DFT results

When Zn₄AuIr₂ (space group Cmmm) is calculated with r2SCAN, the resistivity times mean free path along worst axis is 33.0 ×10⁻¹⁶ Ω m².
When Zr3Rh2PtAl3 (space group P-62m) is calculated with r2SCAN, the resistivity times mean free path along worst axis is 41.6 ×10⁻¹⁶ Ω m².
When GaRh₂Ce₂ (space group C2/c) is calculated with r2SCAN, the resistivity times mean free path along worst axis is 27.9 ×10⁻¹⁶ Ω m² and the spin polarisation of current is -48 %.
When ReFrBr₆ (space group C2/c) is calculated with r2SCAN+rVV10, the resistivity times mean free path along worst axis is 298 ×10⁻¹⁶ Ω m² and the spin polarisation of current is 100 %.
We ran r2SCAN on AuCu₇Pt₄ (space group P-3m1) and found that its resistivity times mean free path along worst axis is 20.4 ×10⁻¹⁶ Ω m².
When Zr3CS3 (space group P21/m) is calculated with r2SCAN, the resistivity times mean free path along worst axis is 171 ×10⁻¹⁶ Ω m².
When Zr₃Ge (space group P4₂/n) is calculated with r2SCAN, the resistivity times mean free path along worst axis is 39.0 ×10⁻¹⁶ Ω m².
We ran r2SCAN on Au₃Pd₂Mg (space group P-1) and found that its resistivity times mean free path along worst axis is 14.3 ×10⁻¹⁶ Ω m².
When TcNb₄Ta₄ (space group I4/mmm) is calculated with r2SCAN, the resistivity times mean free path along worst axis is 10.2 ×10⁻¹⁶ Ω m².
When Ti6CuSn2 (space group P-62m) is calculated with r2SCAN, the resistivity times mean free path along worst axis is 65.6 ×10⁻¹⁶ Ω m².
When SnGaSe₃ (space group Cmc2₁) is calculated with r2SCAN+rVV10, the resistivity times mean free path along worst axis is 245 ×10⁻¹⁶ Ω m².
When Pt₁₂SrB₆ (space group R-3m) is calculated with r2SCAN, the resistivity times mean free path along worst axis is 27.1 ×10⁻¹⁶ Ω m².
We ran r2SCAN on NbTi₃S₆ (space group R-3) and found that its resistivity times mean free path along worst axis is 85.3 ×10⁻¹⁶ Ω m².
We ran r2SCAN on Pt₅PdMg₂ (space group Pbam) and found that its resistivity times mean free path along worst axis is 9.03 ×10⁻¹⁶ Ω m².
We ran r2SCAN on LaY2Mg6 (space group P6/mmm) and found that its resistivity times mean free path along worst axis is 23.5 ×10⁻¹⁶ Ω m².
When MoPt2Ge2Si (space group Pmc21) is calculated with r2SCAN, the resistivity times mean free path along worst axis is 49.5 ×10⁻¹⁶ Ω m².
We ran r2SCAN on Ga₄Cu₄Pd (space group I4/mmm) and found that its resistivity times mean free path along worst axis is 9.15 ×10⁻¹⁶ Ω m².
We ran r2SCAN on Ga₃Cu₂La₂ (space group Cmcm) and found that its resistivity times mean free path along worst axis is 21.7 ×10⁻¹⁶ Ω m².
When Ni₁₁Y₃Ge₄ (space group P6₃/mmc) is calculated with r2SCAN, the resistivity times mean free path along worst axis is 24.0 ×10⁻¹⁶ Ω m².
When Bi₄AuPd₁₅ (space group P4/mmm) is calculated with r2SCAN, the resistivity times mean free path along worst axis is 55.8 ×10⁻¹⁶ Ω m².
When Sc6FeIn2 (space group P-62m) is calculated with r2SCAN, the resistivity times mean free path along worst axis is 69.6 ×10⁻¹⁶ Ω m² and the spin polarisation of current is -6 %.
When Sn₃GaLa₄ (space group Pmm2) is calculated with r2SCAN, the resistivity times mean free path along worst axis is 208 ×10⁻¹⁶ Ω m².
When YTiGa (space group P4/nmm) is calculated with r2SCAN, the resistivity times mean free path along worst axis is 45.0 ×10⁻¹⁶ Ω m² and the spin polarisation of current is 57 %.
We ran r2SCAN on Zn₄Pt₃PdLa₂ (space group P-4m2) and found that its resistivity times mean free path along worst axis is 23.6 ×10⁻¹⁶ Ω m².